Calculated properties

1. FeBAs2O6 [No. 15]: r2SCAN+U+rVV10 maximum local spin magnetic moment μ_spin within a sphere 3.95 μ_B
2. V3O5F [No. 31]: r2SCAN meta-GGA net magnetization 0.4 Bohr magnetons per atom
3. CsCuI2 [P4/nmm]: optB86b-vdW ΔHf -1.1 eV atom⁻¹
4. intermetallic Cu7Sn [No. 225]: vdW-DF2 average volume per atom 14 Å³/atom
5. PtIn2/AlSb(001) Schottky junction: r2SCAN meta-GGA interfacial energy σ 0.23 J/m2
6. barium tantalum vanadium oxide (Ba2TaVO6) [No. 139]: r2SCAN+U shifted to the HSE06 gap refractive index in the long-wavelength limit 2.16, optical dielectric constant 4.65, RI at 589 nm 2.22, long-wavelength birefringence 0.033, birefringence Δn at 589 nm 0.038, photon energy at which the direct absorption coefficient reaches 1 μm⁻¹ 3.89 eV
7. CoNi3SiGe [No. 156]: DFT-LDA average volume per atom 11 Å³/atom
8. Zn4P6N12S [No. 217], F_S center: r2SCAN with HSE06 band edges (remark: further charges may be stable) (+/-) CTL above the VBM 3.51 eV, (+/-) CTL below the CBM 2.31 eV, (-/3-) CTL above the VBM 5.12 eV, (-/3-) CTL below the CBM 0.71 eV
9. zirconium monotelluride [No. 187]: r2SCAN with spin–orbit coupling (remark: The undoped crystal's own electrons and holes change the coefficient by 10 μV/K or more up to 10²⁰ per cm³ at 300 K, up to 10²⁰ at 600 K and up to 10²¹ at 900 K, and the second set's often at heavier doping and lower temperature too. Those values hang on the overlap, and on giving electrons and holes the same relaxation time. r2SCAN can close a real gap. HSE06 gives these bands no gap) ni(300 K) 1.3e+20 cm⁻³, ni(600 K) 2.1e+20 cm⁻³, ni(900 K) 3.1e+20 cm⁻³
10. calcium hafnium nitride (CaHf2N3) [No. 71]: r2SCAN meta-GGA calcium electric field gradient (Vzz) -1.32 ×10²¹ V/m², Ca quadrupolar asymmetry parameter ηQ 0.76, absolute value of eQV_zz/h at the calcium nucleus 1.30 MHz, highest-frequency Ca NQR line 0.261 MHz, hafnium electric field gradient (Vzz) 17.5 ×10²¹ V/m², Hf quadrupolar asymmetry parameter ηQ 0.38
11. intermetallic Ta2WMo8(001) surface [No. 12], 20.5 Å film: r2SCAN+SOC work function 3.7 eV
12. Ca2Ge3O8 [No. 12]: r2SCAN, averaged at 300 K, over all directions direction-averaged hole mass 4.21 mₑ
13. Zr2NiIr2CuAl2 [No. 115]: r2SCAN meta-GGA d(log moment)/d(log volume) 0.74, bulk modulus (K) 184 GPa
14. lithium uranium zirconium sulfide (LiUZrS4) [No. 74]: r2SCAN meta-GGA net magnetization 0.4 Bohr magnetons per atom
15. ordered Mg0.5Zn0.5Se(100) surface [No. 31], MgZnSe2 termination above MgZnSe2: r2SCAN+rVV10 outward displacement of the outermost Mg atoms relative to the slab centre -0.33 Å, outward displacement of the outermost Zn atoms relative to the slab centre -0.55 Å
16. In2GeSe [No. 122], at 600 K: r2SCAN+rVV10 intragrain lattice thermal conductivity along a for a grain size of 100 nm 1.7 W m-1 K-1, κL along b in a single 100 nm grain 1.7 W m-1 K-1, intragrain lattice thermal conductivity along c for a grain size of 100 nm 1.7 W m-1 K-1
17. intermetallic ErCuPb [No. 186]: HSE06 hybrid DFT Seebeck coefficient S (undoped, DOS scattering, 300 K) 5 μV K⁻¹, Seebeck coefficient S (undoped, DOS scattering, 600 K) 13 μV K⁻¹, Seebeck coefficient S (undoped, DOS scattering, 900 K) 18 μV K⁻¹
18. cesium holmium mercury telluride (CsHoHgTe3) [No. 63]: r2SCAN+rVV10 hole effective mass along the a axis 0.18 mₑ, hole effective mass along c 0.94 mₑ, effective mass of holes in the b direction 2.4 mₑ
19. lithium manganese fluoride (Li2MnF5) [No. 15]: r2SCAN+U bulk elastic modulus 57 GPa
20. intermetallic Mg4Ag15In [No. 123]: r2SCAN meta-GGA Ag 4d orbital occupancy per atom 9.9, occupied Ag 4d band center relative to the Fermi level -5.10 eV, In 5s orbital occupancy per atom 1.5, occupied In 5s band center relative to the Fermi level -5.89 eV, In 5p orbital occupancy per atom 2.7, occupied In 5p band center relative to the Fermi level -3.27 eV
21. hafnium silver boride (HfAgB) [No. 63]: r2SCAN meta-GGA hafnium electric field gradient (Vzz) -7.55 ×10²¹ V/m², Hf quadrupolar asymmetry parameter ηQ 0.68, absolute value of eQV_zz/h at the hafnium nucleus 615 MHz, highest-frequency Hf NQR line 125 MHz, silver electric field gradient (Vzz) 1.27 ×10²¹ V/m², Ag quadrupolar asymmetry parameter ηQ 0.12
22. titanium manganese silicide (TiMnSi2) [No. 71]: r2SCAN meta-GGA Fermi-level DOS projected onto Ti 3d orbitals (per eV per Ti atom) 0.69, Fermi-level DOS projected onto Mn 3d orbitals (per eV per Mn atom) 0.66, Fermi-level DOS projected onto Si 3p orbitals (per eV per Si atom) 0.11
23. melt-quenched amorphous niobium lanthanum oxide (La/(Nb+La) = 0.42): r2SCAN+rVV10 (remark: a learned potential made the glass) k_min(300 K) in the Cahill-Pohl model 0.74 W m-1 K-1, Cahill–Pohl κ_min(T → ∞) 0.80 W m-1 K-1, longitudinal sound velocity 4.31 km/s, vT 2.19 km/s
24. intermetallic Nb4RhPt3 [No. 123]: r2SCAN meta-GGA rhodium electric field gradient (Vzz) 2.44 ×10²¹ V/m², Rh quadrupolar asymmetry parameter ηQ 0.00
25. barium strontium magnesium chloride (BaSr2MgCl8) [No. 10]: r2SCAN+rVV10 Ba 5p orbital occupancy per atom 6.0, DOS-weighted average of E − E_VBM over occupied Ba 5p states -10.52 eV, Cl 3p orbital occupancy per atom 5.8, DOS-weighted average of E − E_VBM over occupied Cl 3p states -1.18 eV
26. Mg3Ga2Te4O18 [No. 150]: HSE06 hybrid DFT theoretical band gap 3.2 eV
27. intermetallic PdIn [No. 12]: r2SCAN meta-GGA reflectance at 450 nm 55 %, reflectance at 550 nm 50 %, reflectance at 633 nm 61 %, reflectance at 650 nm 63 %
28. HgAtF [No. 2]: r2SCAN+rVV10 effective mass of holes in the b direction 0.36 mₑ, hole mass 23° off [10−1] 8.5 mₑ, hole mass 18° off [101] 16 mₑ
29. Rb3Tl2Cl3F2 [I4/mmm]: r2SCAN+rVV10 valence-band separation Ev1 − Ev2 0.00 eV
30. ordered ZnTe0.5Se0.5 [No. 156]: r2SCAN+rVV10 and r2SCAN electron Fröhlich coupling constant 0.323, electron polaron binding energy Ep 9.0 meV, effective mass of the electron polaron 0.14 mₑ, hole–LO-phonon Fröhlich coupling αh 0.661, E_bind of the hole polaron 19 meV, polaron effective mass mp* (holes) 0.71 mₑ
31. tetragonal silver(I,III) oxide: HSE06 with spin–orbit coupling thermopower S (undoped, a direction, 600 K) 375 μV K⁻¹, thermopower S (undoped, a direction, 900 K) 278 μV K⁻¹, intrinsic c-axis thermopower at 600 K -608 μV K⁻¹, intrinsic c-axis thermopower at 900 K -404 μV K⁻¹
32. Tl2ZrBr6 [R-3], sheet, 3 layers: rVV10 energy of cleavage 0.3 J/m2